| Crystal | Symmetry | Functional | Result |
|---|---|---|---|
| RbNa2RhH6 | P-3m1, no. 164 | r2SCAN | size of the Na NMR quadrupolar coupling C_Q 3.86 MHz; highest zero-field quadrupole resonance frequency of the Na nuclei 1.93 MHz; electric field gradient V_zz at Rh 2.04 ×10²¹ V/m²; quadrupole asymmetry parameter for rhodium 0.00; electric field gradient V_zz at H 1.02 ×10²¹ V/m²; quadrupole asymmetry parameter for hydrogen 0.18 |
| Na2VBr4 | Cmmm, no. 65 | r²SCAN+U+rVV10 | size of the V NMR quadrupolar coupling C_Q 0.690 MHz; highest zero-field quadrupole resonance frequency of the V nuclei 0.133 MHz |
| MgAlCrS4 | Imma | r2SCAN | size of the Al NMR quadrupolar coupling C_Q 2.74 MHz; highest zero-field quadrupole resonance frequency of the Al nuclei 0.728 MHz; electric field gradient V_zz at Cr -2.05 ×10²¹ V/m²; quadrupole asymmetry parameter for chromium 0.06; size of the Cr NMR quadrupolar coupling C_Q 7.44 MHz; highest zero-field quadrupole resonance frequency of the Cr nuclei 3.72 MHz |
| LiCo(CO3)2 | R-3 | r²SCAN+U | size of the O NMR quadrupolar coupling C_Q 7.72 MHz; highest zero-field quadrupole resonance frequency of the O nuclei 2.08 MHz |
| KZn2Ge2 | I4/mmm, no. 139 | r2SCAN | size of the Zn NMR quadrupolar coupling C_Q 6.57 MHz; highest zero-field quadrupole resonance frequency of the Zn nuclei 1.97 MHz; electric field gradient V_zz at Ge 3.35 ×10²¹ V/m²; quadrupole asymmetry parameter for germanium 0.00; size of the Ge NMR quadrupolar coupling C_Q 15.9 MHz; highest zero-field quadrupole resonance frequency of the Ge nuclei 2.64 MHz |
| NiVAsO6 | P-31c, no. 163 | r²SCAN+U | size of the V NMR quadrupolar coupling C_Q 3.50 MHz; highest zero-field quadrupole resonance frequency of the V nuclei 0.751 MHz; electric field gradient V_zz at As 0.39 ×10²¹ V/m²; quadrupole asymmetry parameter for arsenic 0.00; size of the As NMR quadrupolar coupling C_Q 2.97 MHz; highest zero-field quadrupole resonance frequency of the As nuclei 1.48 MHz |
| CaLa2Pt9 | R-3m, no. 166 | r2SCAN | size of the La NMR quadrupolar coupling C_Q 7.53 MHz |
| BaNiHfS3 | Cmcm, no. 63 | r2SCAN | size of the Ni NMR quadrupolar coupling C_Q 7.50 MHz; highest zero-field quadrupole resonance frequency of the Ni nuclei 4.01 MHz; electric field gradient V_zz at Hf -8.83 ×10²¹ V/m²; quadrupole asymmetry parameter for hafnium 0.68; size of the Hf NMR quadrupolar coupling C_Q 720 MHz; highest zero-field quadrupole resonance frequency of the Hf nuclei 147 MHz |
| Sc2Zn15In2 | R-3m, no. 166 | r2SCAN | size of the In NMR quadrupolar coupling C_Q 160 MHz; highest zero-field quadrupole resonance frequency of the In nuclei 26.7 MHz |
| LiVO2(TeO3) | P212121, no. 19 | r2SCAN | size of the V NMR quadrupolar coupling C_Q 7.33 MHz; highest zero-field quadrupole resonance frequency of the V nuclei 1.56 MHz; electric field gradient V_zz at Te -52.8 ×10²¹ V/m²; quadrupole asymmetry parameter for tellurium 0.17 |
| Ca2Pt4CuP3 | P-4m2, no. 115 | r2SCAN | size of the Cu NMR quadrupolar coupling C_Q 5.71 MHz; highest zero-field quadrupole resonance frequency of the Cu nuclei 2.85 MHz |
| Tl2PbOsO6 | R-3, no. 148 | r2SCAN | size of the O NMR quadrupolar coupling C_Q 1.53 MHz; highest zero-field quadrupole resonance frequency of the O nuclei 0.433 MHz |
| CsRb2ScI6 | R3 | r²SCAN+rVV10 | size of the Sc NMR quadrupolar coupling C_Q 0.136 MHz; highest zero-field quadrupole resonance frequency of the Sc nuclei 0.029 MHz |
| MgZrS3 | P21/m, no. 11 | r2SCAN | size of the Zr NMR quadrupolar coupling C_Q 12.0 MHz; highest zero-field quadrupole resonance frequency of the Zr nuclei 3.58 MHz |
| BaRh2Cu | R3m, no. 160 | r2SCAN | size of the Cu NMR quadrupolar coupling C_Q 27.0 MHz; highest zero-field quadrupole resonance frequency of the Cu nuclei 13.5 MHz |
| NbCuGe | P4/nmm, no. 129 | r2SCAN | size of the Cu NMR quadrupolar coupling C_Q 5.42 MHz; highest zero-field quadrupole resonance frequency of the Cu nuclei 2.71 MHz; electric field gradient V_zz at Ge 1.05 ×10²¹ V/m²; quadrupole asymmetry parameter for germanium 0.00; size of the Ge NMR quadrupolar coupling C_Q 4.96 MHz; highest zero-field quadrupole resonance frequency of the Ge nuclei 0.827 MHz |
| BaSrAuGeSi2 | Fmmm | r2SCAN | size of the Sr NMR quadrupolar coupling C_Q 13.4 MHz; highest zero-field quadrupole resonance frequency of the Sr nuclei 2.22 MHz; electric field gradient V_zz at Ge 4.82 ×10²¹ V/m²; size of the Ge NMR quadrupolar coupling C_Q 22.8 MHz; highest zero-field quadrupole resonance frequency of the Ge nuclei 3.78 MHz |
| K3InSb2 | Ibam, no. 72 | r²SCAN+rVV10 | size of the Sb NMR quadrupolar coupling C_Q 333 MHz; highest zero-field quadrupole resonance frequency of the Sb nuclei 99.5 MHz |
| Y2Rh2Zn | Immm, no. 71 | r2SCAN | size of the Zn NMR quadrupolar coupling C_Q 27.5 MHz; highest zero-field quadrupole resonance frequency of the Zn nuclei 8.02 MHz |
| InGa2 | I4/mmm | r2SCAN | size of the Ga NMR quadrupolar coupling C_Q 4.40 MHz; highest zero-field quadrupole resonance frequency of the Ga nuclei 2.20 MHz |
| Rb2KAl3F12 | R-3m, no. 166 | r2SCAN | size of the K NMR quadrupolar coupling C_Q 2.85 MHz; highest zero-field quadrupole resonance frequency of the K nuclei 1.42 MHz; electric field gradient V_zz at Al -3.20 ×10²¹ V/m²; quadrupole asymmetry parameter for aluminum 0.04; size of the Al NMR quadrupolar coupling C_Q 11.3 MHz; highest zero-field quadrupole resonance frequency of the Al nuclei 3.40 MHz |
| MgAu8Ge2 | C2/m, no. 12 | r2SCAN | size of the Ge NMR quadrupolar coupling C_Q 25.3 MHz; highest zero-field quadrupole resonance frequency of the Ge nuclei 4.21 MHz |
| K3La3PaS8 | R-3m, no. 166 | r²SCAN+rVV10 | size of the La NMR quadrupolar coupling C_Q 38.9 MHz; highest zero-field quadrupole resonance frequency of the La nuclei 8.28 MHz |
| CuInZrTe3 | P21/m | r²SCAN+rVV10 | size of the In NMR quadrupolar coupling C_Q 85.9 MHz; highest zero-field quadrupole resonance frequency of the In nuclei 14.3 MHz; electric field gradient V_zz at Zr -2.87 ×10²¹ V/m²; quadrupole asymmetry parameter for zirconium 0.07; size of the Zr NMR quadrupolar coupling C_Q 12.2 MHz; highest zero-field quadrupole resonance frequency of the Zr nuclei 3.65 MHz |
| CaLaFeTiO6 | Pc | r²SCAN+U | size of the Ti NMR quadrupolar coupling C_Q 2.90 MHz; highest zero-field quadrupole resonance frequency of the Ti nuclei 0.574 MHz |
| Sr2BiAlS5 | Cmc21 | r2SCAN | size of the Al NMR quadrupolar coupling C_Q 4.93 MHz; highest zero-field quadrupole resonance frequency of the Al nuclei 1.43 MHz |
| ScMgZrIn | Pmmm, no. 47 | r2SCAN | size of the Mg NMR quadrupolar coupling C_Q 7.15 MHz; highest zero-field quadrupole resonance frequency of the Mg nuclei 2.03 MHz; electric field gradient V_zz at Zr 2.05 ×10²¹ V/m²; quadrupole asymmetry parameter for zirconium 0.68; size of the Zr NMR quadrupolar coupling C_Q 8.71 MHz; highest zero-field quadrupole resonance frequency of the Zr nuclei 2.43 MHz |
| La2MgPd4Sn3 | P-4m2 | r2SCAN | size of the Mg NMR quadrupolar coupling C_Q 6.22 MHz; highest zero-field quadrupole resonance frequency of the Mg nuclei 1.87 MHz |
| LaPtGeSi2 | I4mm | r2SCAN | size of the Ge NMR quadrupolar coupling C_Q 17.9 MHz; highest zero-field quadrupole resonance frequency of the Ge nuclei 2.98 MHz; electric field gradient V_zz at Si 4.37 ×10²¹ V/m² |
| La4Rh12B3As | Im-3m, no. 229 | r2SCAN | size of the B NMR quadrupolar coupling C_Q 0.495 MHz; highest zero-field quadrupole resonance frequency of the B nuclei 0.248 MHz; electric field gradient V_zz at As 0.00 ×10²¹ V/m² |
| LaCuSi3 | I4mm | r2SCAN | size of the Cu NMR quadrupolar coupling C_Q 3.95 MHz; highest zero-field quadrupole resonance frequency of the Cu nuclei 1.97 MHz |
| CsK2Au3P2 | R-3m, no. 166 | r²SCAN+rVV10 | size of the K NMR quadrupolar coupling C_Q 0.330 MHz; highest zero-field quadrupole resonance frequency of the K nuclei 0.165 MHz; electric field gradient V_zz at P -0.87 ×10²¹ V/m²; quadrupole asymmetry parameter for phosphorus 0.00 |